Calculated properties

We ran r2SCAN+rVV10 on tetragonal CaMoO₄(101) covered by face-centered cubic Ag(111) (remark: this method failed a lab check: work of separation) and found that its ideal work of separation (W_sep) is 0.575 J/m2. We ran r2SCAN+rVV10 on rhombohedral Sr₃P₂O₈(0001) covered by tetragonal MgF₂(101) and found that its ideal work of separation (W_sep) is 0.58 J/m2, its minimum interfacial distance is 2.55 Å and its interface dipole potential is 0.54 eV. When cubic SrO(100) covered by cubic RuAl(100) is calculated with r2SCAN+rVV10 (remark: this method failed a lab check: work of separation), the ideal work of separation (W_sep) is 1.44 J/m2. When Im-3m Ta(110) on Fm-3m LaMg3(111), fit 3 is calculated with r2SCAN+rVV10, the ideal work of separation (W_sep) is 2.47 J/m2, the minimum interfacial distance is 2.74 Å and the work function of Ta minus that of LaMg₃ is 1.97 eV. We ran r2SCAN+rVV10 on orthorhombic AlInN₂(010) [wurtzite (10-10)] covered by hexagonal Pd₂Si(0001) (remark: this method failed a lab check: work of separation) and found that its ideal work of separation (W_sep) is 2.74 J/m2. When MAX-phase V₂GaC(0001) covered by face-centered cubic Ag(111) is calculated with r2SCAN+rVV10, the ideal work of separation (W_sep) is 3.52 J/m2, the minimum interfacial distance is 2.84 Å and the work function of Ag minus that of V₂GaC is -0.399 eV. We ran r2SCAN+rVV10 on Fm-3m NiSi2(110) on C2/c LuNbO4(010) (remark: this method failed a lab check: work of separation) and found that its ideal work of separation (W_sep) is 0.26 J/m2. We ran r2SCAN+rVV10 on CuAu(101) on TaN-terminated TaN(101̄1) (tungsten carbide structure) and found that its separation work is 2.45 J/m2, its work of adhesion (limited to the metal's work of cohesion) is 2.45 J/m2, its contact angle θ is 42 deg and its vertical distance across the interface is 2.22 Å. When monoclinic Sc₂Si₂O₇(010) covered by cubic AuZn(100) is calculated with r2SCAN+rVV10 (remark: this method failed a lab check: work of separation), the ideal work of separation (W_sep) is 1.35 J/m2. We ran r2SCAN+rVV10 on AlB2-type YSi₂(101̄0) covered by cubic TaN(100) and found that its ideal work of separation (W_sep) is 1.95 J/m2, its minimum interfacial distance is 1.86 Å and its work function of TaN minus that of YSi₂ is -1.64 eV. We ran r2SCAN+rVV10 on trigonal HfS₂(0001) covered by orthorhombic Ca₃VN₃(010) and found that its ideal work of separation (W_sep) is 0.96 J/m2, its minimum interfacial distance is 2.99 Å and its interface dipole potential is -3.21 eV. We ran r2SCAN+rVV10 on P-4m2 InGaP2(100) [zincblende (110)] on Fd-3m Si(110), fit 3 and found that its ideal work of adhesion is 2.75 J/m2, its minimum distance across the interface is 2.26 Å and its interface dipole energy is -0.01 eV. We ran r2SCAN+rVV10 on orthorhombic PbBr₂(001) covered by orthorhombic NiSi(111) (remark: this method failed a lab check: work of separation) and found that its ideal work of separation (W_sep) is 0.85 J/m2. We ran r2SCAN+rVV10 on I4/mmm In(101) on P31c Ge3N4(10-10) (remark: this method failed a lab check: work of separation) and found that its ideal work of separation (W_sep) is 1.81 J/m2. When L12 ThRh₃(110) covered by orthorhombic Fe₃Al₂Si₄(010) is calculated with r2SCAN+rVV10, the ideal work of separation (W_sep) is 5.07 J/m2 and the minimum interfacial distance is 2.29 Å. We ran r2SCAN+rVV10 on hexagonal InN(112̄0) covered by cubic CsPbBr₃(100) and found that its ideal work of separation (W_sep) is 0.995 J/m2, its minimum interfacial distance is 2.33 Å and its interface dipole potential is -0.148 eV.